{"compound": "wolframite-type scandium tantalate", "system": "fluorine atom occupying an oxygen lattice site, 4g (0.24, 0.12, 0.59)", "method": "r2SCAN with HSE06 band edges", "zero phonon line (hole capture at charge 0) [eV]": 4.67, "relaxation energy (hole capture at charge 0) [eV]": 1.00, "mean phonon energy (hole capture at charge 0) [meV]": 81, "lower bound on the Huang Rhys factor (hole capture at charge 0)": 12.3, "classical barrier to nonradiative capture (hole capture at charge 0) [eV]": 3.37, "emission peak if radiative (hole capture at charge 0) [eV]": 3.67}
{"compound": "Bi₂ErO₄Cl", "space_group": "P4/mmm", "system": "oxygen on the chlorine site", "method": "r2SCAN with HSE06 band edges", "zero phonon line (electron capture at charge 0) [eV]": 1.49, "relaxation energy (electron capture at charge 0) [eV]": 1.05}
{"compound": "YAlO3", "space_group": "Pnma", "system": "interstitial Al", "method": "r2SCAN with HSE06 band edges", "remark": "further charges may be stable", "zero phonon line (hole capture at charge +2) [eV]": 4.70, "relaxation energy (hole capture at charge +2) [eV]": 1.90, "emission peak if radiative (hole capture at charge +2) [eV]": 2.80, "emission width at 300 K (hole capture at charge +2) [eV]": 0.83}
{"compound": "cristobalite-type BAsO4", "space_group": "I-4", "system": "Si on As's site", "method": "r2SCAN with HSE06 band edges", "remark": "further charges may be stable", "zero phonon line (electron capture at charge 0) [eV]": 4.47, "relaxation energy (electron capture at charge 0) [eV]": 1.43, "mean phonon energy (electron capture at charge 0) [meV]": 102, "lower bound on the Huang Rhys factor (electron capture at charge 0)": 14.0, "classical barrier to nonradiative capture (electron capture at charge 0) [eV]": 1.61, "emission peak if radiative (electron capture at charge 0) [eV]": 3.03}
{"compound": "ordered Cd₀.₇₅Zn₀.₂₅Te", "space_group": "I-42m", "system": "fluorine atom occupying a tellurium lattice site", "method": "r2SCAN+rVV10 with HSE06 band edges", "zero phonon line (electron capture at charge 0) [eV]": 1.06, "relaxation energy (electron capture at charge 0) [eV]": 0.98, "mean phonon energy (electron capture at charge 0) [meV]": 10, "lower bound on the Huang Rhys factor (electron capture at charge 0)": 96.7, "classical barrier to nonradiative capture (electron capture at charge 0) [eV]": 0.00}
{"compound": "Y₃ONS₂", "space_group": "C2/m", "system": "phosphorus atom occupying a sulfur lattice site, on the 4i (0.36, 0, 0.53) site", "method": "r2SCAN with HSE06 band edges", "zero phonon line (electron capture at charge 0) [eV]": 2.05, "relaxation energy (electron capture at charge 0) [eV]": 0.52, "mean phonon energy (electron capture at charge 0) [meV]": 38, "lower bound on the Huang Rhys factor (electron capture at charge 0)": 13.6, "emission peak if radiative (electron capture at charge 0) [eV]": 1.53}
{"compound": "ordered CdTe₀.₂₅Se₀.₇₅", "space_group": "Pmm2", "system": "native tellurium interstitial", "method": "r2SCAN+rVV10 with HSE06 band edges", "remark": "further charges may be stable", "zero phonon line (electron capture at charge +2) [eV]": 0.70, "relaxation energy (electron capture at charge +2) [eV]": 0.72, "mean phonon energy (electron capture at charge +2) [meV]": 11, "lower bound on the Huang Rhys factor (electron capture at charge +2)": 67.7, "classical barrier to nonradiative capture (electron capture at charge +2) [eV]": 0.00}
{"compound": "4H-silicon carbide", "space_group": "P6₃mc", "system": "carbon-site vacancy, 2a (0, 0, 0.19)", "method": "HSE", "remark": "further charges may be stable", "zero phonon line (hole capture at charge +1) [eV]": 1.66, "relaxation energy (hole capture at charge +1) [eV]": 0.62, "mean phonon energy (hole capture at charge +1) [meV]": 60, "lower bound on the Huang Rhys factor (hole capture at charge +1)": 10.3, "classical barrier to nonradiative capture (hole capture at charge +1) [eV]": 0.44, "emission peak if radiative (hole capture at charge +1) [eV]": 1.04}
{"compound": "CdAg₂SiTe₄", "space_group": "I-42m", "system": "tellurium on the silicon site", "method": "r2SCAN+rVV10 with HSE06 band edges", "zero phonon line (electron capture at charge +1) [eV]": 0.96, "relaxation energy (electron capture at charge +1) [eV]": 0.11, "emission peak if radiative (electron capture at charge +1) [eV]": 0.85, "emission width at 300 K (electron capture at charge +1) [eV]": 0.18}
{"compound": "GeSb₄S₇", "space_group": "P2₁/m", "system": "sulfur on the antimony site, site multiplicity 2, Wyckoff letter e, coordinates 0.84 0.25 0.03", "method": "r2SCAN+rVV10 with HSE06 band edges", "zero phonon line (electron capture at charge +1) [eV]": 0.97, "classical barrier to nonradiative capture (electron capture at charge +1) [eV]": 0.01}
{"compound": "K2NiF4-type HfSr₂O₄", "system": "native hafnium interstitial", "method": "r2SCAN with HSE06 band edges", "remark": "further charges may be stable; The perfect crystal gains by a distortion that a defect or a carrier set off in another calculation, so it is probably unstable at 0 K, and these numbers are for the undistorted form", "zero phonon line (hole capture at charge +2) [eV]": 3.86, "relaxation energy (hole capture at charge +2) [eV]": 1.15, "mean phonon energy (hole capture at charge +2) [meV]": 47, "classical barrier to nonradiative capture (hole capture at charge +2) [eV]": 1.59, "emission peak if radiative (hole capture at charge +2) [eV]": 2.71, "emission width at 300 K (hole capture at charge +2) [eV]": 0.65}
{"compound": "C₈H₄F₃N", "space_group": "P2₁/c", "system": "nitrogen-site vacancy", "method": "r2SCAN+rVV10 with HSE06 band edges", "zero phonon line (electron capture at charge +1) [eV]": 3.81, "relaxation energy (electron capture at charge +1) [eV]": 0.46, "mean phonon energy (electron capture at charge +1) [meV]": 91, "classical barrier to nonradiative capture (electron capture at charge +1) [eV]": 6.05, "emission peak if radiative (electron capture at charge +1) [eV]": 3.34, "emission width at 300 K (electron capture at charge +1) [eV]": 0.50}
{"compound": "GaLaSr₂O₅", "space_group": "Fmmm", "system": "lithium atom occupying a strontium lattice site, 8g (0.17, 0, 0)", "method": "r2SCAN with HSE06 band edges", "zero phonon line (electron capture at charge 0) [eV]": 4.12, "relaxation energy (electron capture at charge 0) [eV]": 1.14, "mean phonon energy (electron capture at charge 0) [meV]": 41, "lower bound on the Huang Rhys factor (electron capture at charge 0)": 27.9, "classical barrier to nonradiative capture (electron capture at charge 0) [eV]": 1.94, "emission peak if radiative (electron capture at charge 0) [eV]": 2.98}
{"compound": "HfOS (hafnium oxysulfide)", "space_group": "P2₁3", "system": "aluminum atom occupying a hafnium lattice site", "method": "r2SCAN with HSE06 band edges", "remark": "further charges may be stable", "zero phonon line (electron capture at charge 0) [eV]": 3.19, "relaxation energy (electron capture at charge 0) [eV]": 0.79, "mean phonon energy (electron capture at charge 0) [meV]": 40, "lower bound on the Huang Rhys factor (electron capture at charge 0)": 19.8, "classical barrier to nonradiative capture (electron capture at charge 0) [eV]": 1.82, "emission peak if radiative (electron capture at charge 0) [eV]": 2.40}
{"compound": "YNbO₄ (yttrium niobate)", "space_group": "C2/m", "system": "oxygen-site vacancy, on the 4i (0.13, 0, 0.97) site", "method": "r2SCAN with HSE06 band edges", "remark": "further charges may be stable; By its imaginary polar vibration the perfect crystal would distort at 0 K, and these numbers are for the undistorted form", "zero phonon line (hole capture at charge +1) [eV]": 4.05, "relaxation energy (hole capture at charge +1) [eV]": 1.61, "mean phonon energy (hole capture at charge +1) [meV]": 50, "lower bound on the Huang Rhys factor (hole capture at charge +1)": 32.6, "emission peak if radiative (hole capture at charge +1) [eV]": 2.43}